First-principles data

Crystal & Space group & Functional & Remark & Result \\
\hline
TaNbCN & P4/mmm & SCAN & - & unit-cell volume (4 atoms) 43.82 Å³; volume per atom 10.96 Å³ \\
KSbS$_{2}$ & C2/c & HSE06 & - & unit-cell volume (Z = 4) 486.2 Å³ \\
chalcopyrite CdSnAs2 & I-42d & r²SCAN+rVV10 & - & unit-cell volume (Z = 4) 447.5 Å³ \\
SnZrI6 & R-3 & HSE06 & - & unit-cell volume (hexagonal axes) 1000 Å³; number of formula units Z 3 \\
AuAgSn & F$\bar{4}$3m & r2SCAN & - & unit-cell volume 267.9 Å³; number of atoms in the cell 12 \\
WVSe$_{4}$ & Cmm2 & r²SCAN+rVV10 & - & unit-cell volume 247.5 Å³; number of formula units Z 2; volume per atom 20.62 Å³ \\
Be$_{2}$V$_{2}$GeO$_{7}$ & P$\bar{4}$2$_{1}$m & PBE+U & - & unit-cell volume (Z = 2) 257.3 Å³; volume per atom 10.72 Å³ \\
MgGa$_{3}$ & I4/mmm & r2SCAN & - & unit-cell volume 142.9 Å³; number of atoms in the cell 8 \\
NiAl$_{2}$ & Fm$\bar{3}$m & LDA & - & unit-cell volume (12 atoms) 171.5 Å³ \\
FePb & P6/mmm & PBEsol & - & unit-cell volume (6 atoms) 114.8 Å³ \\
cubic barium fluoride & Fm$\bar{3}$m & r2SCAN & - & unit-cell volume 237.7 Å³; number of atoms in the cell 12 \\
CoN & Fm-3m & PBEsol & - & unit-cell volume (8 atoms) 61.59 Å³ \\
Na$_{4}$Li$_{2}$MnO$_{4}$ & P4$_{2}$/nmc & PBE+U & - & unit-cell volume 279.2 Å³; number of atoms in the cell 22; volume per atom 12.69 Å³ \\
AlGa$_{3}$Sb$_{4}$ & P$\bar{4}$3m & PET-OMat-S (machine-learned potential) & - & unit-cell volume 240.7 Å³; number of formula units Z 1 \\
tungsten trisulphide (WS$_{3}$) & P4/ncc & PET-OMat-S (machine-learned potential) & doubtful: it relaxed to a cell whose proportions differ from the given one's by over 8% & unit-cell volume (Z = 4) 446.4 Å³; volume per atom 27.90 Å³ \\
CuSiTe & P$\bar{3}$m1 & r²SCAN+rVV10 & - & unit-cell volume 138.1 Å³; number of formula units Z 2; volume per atom 23.02 Å³ \\
MgPSe$_{3}$ & R$\bar{3}$ & r²SCAN+D3(BJ) & - & unit-cell volume (hexagonal axes, Z = 6) 711.0 Å³ \\
HfTaOs$_{2}$ & Fm$\bar{3}$m & r2SCAN & - & unit-cell volume 262.9 Å³; number of formula units Z 4 \\
Hf$_{6}$RuGa$_{2}$ & P$\bar{6}$2m & r2SCAN & - & unit-cell volume (Z = 1) 176.1 Å³ \\
Sc$_{3}$Si$_{2}$ & P4/mbm & r²SCAN+rVV10 & - & unit-cell volume 192.7 Å³; number of formula units Z 2; volume per atom 19.27 Å³ \\
Rb$_{2}$BaUTe$_{4}$ & P2/m & r²SCAN+rVV10 & - & unit-cell volume 332.4 Å³; number of atoms in the cell 8; volume per atom 41.55 Å³ \\
h-BN-type zinc(II) oxide & P6$_{3}$/mmc & r2SCAN & - & unit-cell volume 45.40 Å³; number of atoms in the cell 4 \\
FeB-type YCu & Pnma & PBE & - & unit-cell volume (Z = 4) 171.4 Å³ \\
D022 tantalum trialuminide & - & PBEsol & - & unit-cell volume (8 atoms) 124.6 Å³ \\